Task: estimate the r2SCAN result for a film of NiZn on diamond (001).
Answer: interfacial energy 3.33 J/m²

Task: estimate the Meep, on r2SCAN result for Tc3P (space group I-42m).
Answer: 365 nm extinction ratio as a wire-grid polarizer 37.5 dB and wire-grid transmittance T at λ = 365 nm 66 %

Q: What does r2SCAN give for Mn4Al3Si5 (space group P4mm)?
A: The K_0 is 183 GPa.

Q: What does r2SCAN+rVV10 give for Cr2Te2BrCl (space group Pmm2)?
A: The Br 4p PDOS per atom integrated over occupied states is 5.4, the occupied Br 4p band center relative to the Fermi level is -3.28 eV, the Cl 3p PDOS per atom integrated over occupied states is 5.5 and the occupied Cl 3p band center relative to the Fermi level is -3.87 eV.

Q: What does PBEsol+U give for Fe2Sb2O7 (space group C2/m) (remark: not the ground state)?
A: The N(E) within ~0.4 eV of E_F is 0.133 states/eV per atom, the degree of spin polarisation around E_F is -88.60 % and the largest on-site spin moment is 3.825 Bohr magnetons.

Q: What does r2SCAN+rVV10 give for the monoclinic Cu6Sn5 (110)/orthorhombic LaAsTe (100) interface?
A: The shortest film–substrate distance is 2.57 angstrom and the interfacial dipole shift is 2.07 eV.

Task: estimate the r2SCAN result for Hf36O (space group P-3m1) (without spin polarization).
Answer: E_form -0.16 eV/atom

Task: estimate the r2SCAN+U result for monoclinic Li2Co(SO4)2.
Answer: density-of-states mass of conduction electrons 31 m_e, effective conduction band density of states (300 K) 4.4e+21 cm^-3, energy distance to the next-lowest conduction band with the same spin orientation 0.88 eV, effective hole mass 5.5 m_e, density of states effective mass of holes 5.9 m_e and effective density of states at the valence band edge at 300 K 3.6e+20 cm^-3

Task: estimate the r2SCAN+rVV10 result for vacancy-ordered double perovskite cesium tellurium chloride.
Answer: density-of-states mass of conduction electrons 1.6 m_e, effective conduction band density of states (300 K) 5.2e+19 cm^-3, energy offset of the second conduction band from the first 0.76 eV, effective hole mass 2.3 m_e, density of states effective mass of holes 8.7 m_e and effective density of states at the valence band edge at 300 K 6.4e+20 cm^-3

Task: estimate the DD-r2SCANH with spin-orbit coupling result for β-LiUO2(AsO4) (space group P-1).
Answer: computed band gap 6.11 eV

Q: What does PBEsol give for Sc3Zn2Ga (space group P-3m1)?
A: The electron-phonon resistivity at 300 K is 29.8 μΩ·cm.

Task: estimate the WC result for LiAgHgSiSe3Te (space group P1) (remark: doubtful: it includes the strain energy of another functional's geometry).
Answer: E_form -0.41 eV/atom